formula & symmetry & theory & density of electronic states at ε$_{F}$ [per eV per atom] \\
\hline
tetragonal Ag$_{5}$Ca$_{4}$Ba & P4/mmm, #123 & r2SCAN meta-GGA & 0.72 \\
tetragonal In$_{11}$Se$_{16}$ & P$\bar{4}$m2, #115 & r²SCAN+rVV10 & 0.14 \\
Tb3NiGe2 & Pnma & r2SCAN meta-GGA & 0.39 \\
SrNi10P6 & Cmce & r2SCAN meta-GGA & 0.51 \\
tetragonal Pt$_{4}$CaBa$_{2}$Sb$_{3}$ & P$\bar{4}$m2, #115 & r²SCAN+rVV10 & 0.44 \\
NiRhO4 & Cmmm & r²SCAN+U & 0.43 \\
triclinic Zr$_{9}$ScO$_{20}$ & P1, #1 & r2SCAN meta-GGA & 0.24 \\
Ca2Pt6GeAs & Pmmn & r2SCAN meta-GGA & 0.46 \\